Simulation summary

We ran r²SCAN+rVV10 on Ba8PtGa2 in C2/m, No. 12 and found that its (ρλ)_max (worst transport axis) is 147 ×10⁻¹⁶ Ω m² and its transport spin polarisation is 5 %.

We ran DFT-r2SCAN on Sc3Ag3Ge2Si in P-62m and found that its (ρλ)_max (worst transport axis) is 162 ×10⁻¹⁶ Ω m².

We ran DFT-r2SCAN on Hf2TiC2 in Pmmn and found that its (ρλ)_max (worst transport axis) is 145 ×10⁻¹⁶ Ω m².

We ran DFT-r2SCAN on Ba3Cu4Al2 in C2/m, No. 12 and found that its (ρλ)_max (worst transport axis) is 56.8 ×10⁻¹⁶ Ω m².

We ran DFT-r2SCAN on Mg3Au3Zn2 in Immm, No. 71 and found that its (ρλ)_max (worst transport axis) is 10.5 ×10⁻¹⁶ Ω m².

When Au3InGa2 in P21/m, No. 11 is calculated with DFT-r2SCAN, the (ρλ)_max (worst transport axis) is 16.2 ×10⁻¹⁶ Ω m².

We ran DFT-r2SCAN on Mo13Mn3 in Amm2 and found that its (ρλ)_max (worst transport axis) is 17.9 ×10⁻¹⁶ Ω m² and its transport spin polarisation is 2 %.

We ran DFT-r2SCAN on manganese diboride (MnB2) in Immm, No. 71 and found that its (ρλ)_max (worst transport axis) is 40.1 ×10⁻¹⁶ Ω m² and its transport spin polarisation is 16 %.

When LaIrSn5 in P4/mmm, No. 123 is calculated with DFT-r2SCAN, the (ρλ)_max (worst transport axis) is 21.0 ×10⁻¹⁶ Ω m².

When ZrCr2 in Cmcm, No. 63 is calculated with DFT-r2SCAN, the (ρλ)_max (worst transport axis) is 34.8 ×10⁻¹⁶ Ω m² and the transport spin polarisation is 10 %.

We ran DFT-r2SCAN on Pd5ZnSe in P4/mmm and found that its (ρλ)_max (worst transport axis) is 34.8 ×10⁻¹⁶ Ω m².

When TaCuGa in Amm2, No. 38 is calculated with DFT-r2SCAN, the (ρλ)_max (worst transport axis) is 36.8 ×10⁻¹⁶ Ω m².

We ran DFT-r2SCAN on HfPdZn11 in C2/m, No. 12 and found that its (ρλ)_max (worst transport axis) is 18.5 ×10⁻¹⁶ Ω m².

We ran DFT-r2SCAN on BaPtZn4 in Pmma and found that its (ρλ)_max (worst transport axis) is 31.1 ×10⁻¹⁶ Ω m².

We ran DFT-r2SCAN on HfPd2Au6 in C2/m, No. 12 and found that its (ρλ)_max (worst transport axis) is 18.4 ×10⁻¹⁶ Ω m².

We ran DFT-r2SCAN on Ca3MnNb3N8 in R-3m, No. 166 and found that its (ρλ)_max (worst transport axis) is 59.4 ×10⁻¹⁶ Ω m².

When MgCu4ZnAl2 in P4/mmm is calculated with DFT-r2SCAN, the (ρλ)_max (worst transport axis) is 11.9 ×10⁻¹⁶ Ω m².

We ran DFT-r2SCAN on Ti6VRh5 in Cmmm, No. 65 and found that its (ρλ)_max (worst transport axis) is 18.5 ×10⁻¹⁶ Ω m².

We ran DFT-r2SCAN on Pt5ZnP in P4/mmm, No. 123 and found that its (ρλ)_max (worst transport axis) is 15.2 ×10⁻¹⁶ Ω m².

We ran DFT-r2SCAN on WCo in P63/mmc and found that its (ρλ)_max (worst transport axis) is 26.0 ×10⁻¹⁶ Ω m².

We ran DFT-r2SCAN on titanium(III) sulfide (Ti2S3) in C2/m, No. 12 and found that its (ρλ)_max (worst transport axis) is 28.0 ×10⁻¹⁶ Ω m².

We ran r²SCAN+rVV10 on TiNbSe4 in P2/m, No. 10 and found that its (ρλ)_max (worst transport axis) is 151 ×10⁻¹⁶ Ω m².

When PdSb2O4 in P4/ncc, No. 130 is calculated with DFT-r2SCAN, the (ρλ)_max (worst transport axis) is 178 ×10⁻¹⁶ Ω m².

When Sc2Ni4Pd2B in P4/mmm, No. 123 is calculated with DFT-r2SCAN, the (ρλ)_max (worst transport axis) is 39.5 ×10⁻¹⁶ Ω m².

When Sr2MgPt3Sn4 in P-4m2, No. 115 is calculated with DFT-r2SCAN, the (ρλ)_max (worst transport axis) is 22.5 ×10⁻¹⁶ Ω m².

When Co5PtAl6 in Cmmm, No. 65 is calculated with DFT-r2SCAN, the (ρλ)_max (worst transport axis) is 41.5 ×10⁻¹⁶ Ω m² and the transport spin polarisation is -6 %.

We ran DFT-r2SCAN on Li2Ba2Cd in Immm and found that its (ρλ)_max (worst transport axis) is 36.5 ×10⁻¹⁶ Ω m² and its transport spin polarisation is -47 %.

We ran r²SCAN+rVV10 on Y6IrAs2 in P-62m, No. 189 and found that its (ρλ)_max (worst transport axis) is 81.4 ×10⁻¹⁶ Ω m² and its transport spin polarisation is 40 %.

When Ba3Zn2In3 in C2/m, No. 12 is calculated with DFT-r2SCAN, the (ρλ)_max (worst transport axis) is 51.0 ×10⁻¹⁶ Ω m².

We ran DFT-r2SCAN on Ti3Pd4Zn2 in C2/m, No. 12 and found that its (ρλ)_max (worst transport axis) is 55.7 ×10⁻¹⁶ Ω m².

When Ba2Mg16Ag in R3m, No. 160 is calculated with DFT-r2SCAN, the (ρλ)_max (worst transport axis) is 27.7 ×10⁻¹⁶ Ω m².

When La6AlSb2 in P-62m is calculated with r²SCAN+rVV10, the (ρλ)_max (worst transport axis) is 81.7 ×10⁻¹⁶ Ω m² and the transport spin polarisation is 40 %.